Computed values

r²SCAN gives Ba<sub>2</sub>Ti<sub>3</sub>Ir<sub>4</sub>O<sub>18</sub> (space group P2<sub>1</sub>/c) a conventional cell volume (Z = 2) of 653.4 Å³.
r²SCAN gives Ni2Be5 (space group P6/mmm) a unit cell volume of 58.94 Å³ and a number of formula units Z of 1.
r2SCAN+rVV10 predicts that Sn<sub>5</sub>Ge<sub>2</sub>As<sub>2</sub>Te<sub>10</sub> (space group Cm) has a unit cell volume (38 atoms) of 1130 Å³ and a volume per atom of 29.74 Å³.
GGA-PBEsol predicts that TiFeSi (space group P6<sub>3</sub>/mmc) has a unit cell volume of 74.55 Å³ and a number of atoms in the cell of 6.
GGA-PBEsol gives TaBGe<sub>2</sub> (space group R3m) a conventional cell volume (hexagonal axes, 12 atoms) of 180.4 Å³.
r2SCAN+U gives Ca<sub>4</sub>CrV<sub>3</sub>O<sub>12</sub> (space group R-3) a unit cell volume (hexagonal axes, Z = 12) of 2988 Å³.
r2SCAN+rVV10 predicts that AuRuF<sub>7</sub> (space group C2/m) has a volume of the unit cell of 567.0 Å³, a number of formula units Z of 4 and a volume per atom of 15.75 Å³.
rMS-RPBEl gives HfAg<sub>2</sub>In (space group F-43m) a unit cell volume of 306.5 Å³ and a number of formula units Z of 4.